Na3Cs2H5 (C2/m, no. 12) was studied in r2SCAN meta-GGA, where its distance between the nearest sodium and hydrogen atoms equals 2.22 angstrom and its distance between the nearest cesium and hydrogen atoms equals 3.11 angstrom. Ni4VNb (C2/m, no. 12) was studied in r2SCAN meta-GGA, where its NN Ni–Ni separation equals 2.47 angstrom, its distance between the nearest vanadium and nickel atoms equals 2.53 angstrom and its distance between the nearest niobium and nickel atoms equals 2.57 angstrom. Bi2S3 (C2/m, no. 12) was studied in r2SCAN+rVV10, where its distance between the nearest bismuth and sulfur atoms equals 2.66 angstrom. FeSi4P4 (P1, no. 1) was studied in r2SCAN meta-GGA, where its distance between the nearest silicon and phosphorus atoms equals 2.22 angstrom and its distance between the nearest iron and silicon atoms equals 2.25 angstrom. Within r2SCAN meta-GGA, Sn4AgPt3Ba2 (P-4m2, no. 115) is found to have a distance between the nearest platinum and tin atoms of 2.70 angstrom, a distance between the nearest silver and tin atoms of 2.76 angstrom and a distance between the nearest barium and platinum atoms of 3.58 angstrom. NbHfN2 (Pbcm, no. 57) was studied in r2SCAN meta-GGA, where its distance between the nearest niobium and nitrogen atoms equals 2.20 angstrom and its distance between the nearest hafnium and nitrogen atoms equals 2.23 angstrom. Ce2CaRb2S6 (C2/m, no. 12) was studied in r2SCAN+rVV10, where its distance between the nearest cerium and sulfur atoms equals 2.73 angstrom, its distance between the nearest calcium and sulfur atoms equals 2.83 angstrom and its distance between the nearest rubidium and sulfur atoms equals 3.34 angstrom. Li3SO4H (P2_1/m, no. 11) was studied in r2SCAN+rVV10, where its distance between the nearest hydrogen and oxygen atoms equals 0.96 angstrom, its distance between the nearest sulfur and oxygen atoms equals 1.53 angstrom and its distance between the nearest lithium and oxygen atoms equals 1.84 angstrom. Within r2SCAN meta-GGA, Zr6C2NSe3 (C2/m) is found to have a distance between the nearest zirconium and carbon atoms of 2.32 angstrom, a distance between the nearest zirconium and nitrogen atoms of 2.33 angstrom and a distance between the nearest zirconium and selenium atoms of 2.81 angstrom. Within r2SCAN meta-GGA, Zr2Mn2Ge2C (I4/mmm) is found to have a distance between the nearest manganese and carbon atoms of 1.97 angstrom, a distance between the nearest zirconium and carbon atoms of 2.32 angstrom and a distance between the nearest manganese and germanium atoms of 2.71 angstrom. CdLi2Ge (Fm-3m, no. 225) was studied in r2SCAN meta-GGA, where its distance between the nearest lithium and cadmium atoms equals 2.76 angstrom and its distance between the nearest lithium and germanium atoms equals 2.76 angstrom. YTe (P4/nmm, no. 129) was studied in r2SCAN+rVV10, where its distance between the nearest yttrium and tellurium atoms equals 3.07 angstrom. InS (Pnnm) was studied in r2SCAN meta-GGA, where its distance between the nearest indium and sulfur atoms equals 2.53 angstrom. Within r2SCAN+rVV10, C16H18N2O3S (P-1, no. 2) is found to have a distance between the nearest carbon and hydrogen atoms of 1.08 angstrom, a distance between the nearest carbon and oxygen atoms of 1.22 angstrom, a distance between the nearest carbon and nitrogen atoms of 1.32 angstrom, a NN C–C separation of 1.39 angstrom and a distance between the nearest carbon and sulfur atoms of 1.74 angstrom. Within r2SCAN meta-GGA, Ag2IrMg8 (C2/m, no. 12) is found to have a distance between the nearest magnesium and iridium atoms of 2.65 angstrom and a distance between the nearest magnesium and silver atoms of 2.81 angstrom. La2Th (I4/mmm) was studied in r2SCAN meta-GGA, where its distance between the nearest lanthanum and thorium atoms equals 3.55 angstrom. IrRh4V5 (P4/mmm, no. 123) was studied in r2SCAN meta-GGA, where its distance between the nearest vanadium and rhodium atoms equals 2.63 angstrom and its distance between the nearest vanadium and iridium atoms equals 2.65 angstrom. Within r2SCAN meta-GGA, InMgLa (Imma, no. 74) is found to have a NN Mg–Mg separation of 2.98 angstrom, a distance between the nearest magnesium and indium atoms of 3.05 angstrom and a distance between the nearest lanthanum and indium atoms of 3.50 angstrom. SnNp2Cs2Se6 (C2/m, no. 12) was studied in r2SCAN+rVV10, where its distance between the nearest neptunium and selenium atoms equals 2.84 angstrom, its distance between the nearest tin and selenium atoms equals 2.96 angstrom and its distance between the nearest cesium and selenium atoms equals 3.60 angstrom. Within r2SCAN+rVV10, Ce2SeS2 (Immm, no. 71) is found to have a distance between the nearest cerium and sulfur atoms of 2.83 angstrom and a distance between the nearest cerium and selenium atoms of 3.01 angstrom. Within r2SCAN+rVV10, Tl2SrNpBr8 (P2/m) is found to have a distance between the nearest neptunium and bromine atoms of 2.71 angstrom, a distance between the nearest strontium and bromine atoms of 2.98 angstrom and a distance between the nearest thallium and bromine atoms of 3.09 angstrom. Hf2N (Pnnm, no. 58) was studied in r2SCAN meta-GGA, where its distance between the nearest hafnium and nitrogen atoms equals 2.23 angstrom. Pd15Bi4Sb (P4/mmm) was studied in r2SCAN meta-GGA, where its NN Pd–Pd separation equals 2.81 angstrom, its distance between the nearest palladium and antimony atoms equals 2.81 angstrom and its distance between the nearest palladium and bismuth atoms equals 2.89 angstrom. Nb2Co2GaBi (I-42d) was studied in r2SCAN meta-GGA, where its distance between the nearest niobium and cobalt atoms equals 2.44 angstrom, its distance between the nearest cobalt and gallium atoms equals 2.50 angstrom and its distance between the nearest cobalt and bismuth atoms equals 2.59 angstrom.